[r²SCAN with HSE06 band edges] Mg2TaN3 [C2/m], interstitial Mg, in the growth that favours it most (remark: further charges may be stable): formation energy (EF = Eg/2) = 2.98 eV
[B3LYP] Hg5ZnSeSTe4 [P3m1], 1 + 1 superlattice: calculated energy band gap = 0.44 eV
[DFT-r2SCAN] FeNi9In2 [P4/mmm]: Fe 3d orbital occupancy per atom = 6.6, iron 3d band centre (filled states only, Fermi level at zero) = -3.60 eV, Ni 3d orbital occupancy per atom = 8.8, nickel 3d band centre (filled states only, Fermi level at zero) = -1.98 eV, In 5s orbital occupancy per atom = 1.3, indium 5s band centre (filled states only, Fermi level at zero) = -6.74 eV
[DFT-HSE06] BaAgBiSe3 [P21/m]: calculated energy band gap = 1.58 eV
[DFT-HSE06] zero-dimensional perovskite tetracesium lead hexabromide [R3̄c, #167]: ε_inf = 2.98, index of refraction = 1.73, birefringence = 0.011, normal-incidence reflectance below the band gap = 0.071, αel = 43.6 Å³ per formula unit
[DFT-r2SCAN] Sr2NiIr2 [Immm]: imaginary dielectric function ε2 (interband only) at 0.5 eV = 12, imaginary dielectric function ε2 (interband only) at 0.75 eV = 14, imaginary dielectric function ε2 (interband only) at 1 eV = 16, imaginary dielectric function ε2 (interband only) at 1.25 eV = 15, imaginary dielectric function ε2 (interband only) at 1.5 eV = 15, imaginary dielectric function ε2 (interband only) at 2 eV = 11
[DFT-HSE06] beta-Si3N4 [P63/m], Ge on Si's site next to Ge on Si's site (remark: Ge_Si–Ge_Si(-4) has rearranged away from the named sites; Ge_Si–Ge_Si(-4) may not be converged; some electrons of Ge_Si–Ge_Si(-4) may be the host's own): metastable transition level ε(4-/3-) measured from the VBM = 4.66 eV, metastable transition level ε(4-/3-) measured down from the CBM = 1.11 eV
[r²SCAN+rVV10] N₃₀O₅Si₆₅ glass (2.504 g/cc) (remark: a learned potential made the glass): pressure in the simulation cell = -1.9 GPa
[DFT-PBEsol] MgYPdAg [F4̄3m, #216]: frequency of the lowest Γ-point optical mode (negative values denote imaginary frequencies) = 72.20 cm^-1, electron-phonon interaction constant lambda = 0.674, electron mean free path λ (300 K) = 4.807 nm
[r²SCAN+rVV10 with HSE06 band edges] dipotassium telluride (K₂Te) [Fm3̄m, #225], potassium-site vacancy (V_{K}) (remark: further charges may be stable): acceptor ionization energy (-/0) = 1.18 eV, transition level ε(-/0) measured down from the CBM = 1.82 eV
[r²SCAN+rVV10] CsK₂Pt₃P₂ [R3̄m, #166]: P 3p orbital occupancy per atom = 4.0, phosphorus 3p band centre (filled states only, Fermi level at zero) = -2.98 eV
[DFT-PBEsol] Ba₃PtO₄ [I4/mmm, #139]: frequency of the lowest Γ-point optical mode (negative values denote imaginary frequencies) = 12.17 cm^-1, average high-frequency dielectric constant = 5.668, isotropically averaged refractive index n(λ → ∞) = 2.381, optical birefringence (extraordinary minus ordinary) = -0.239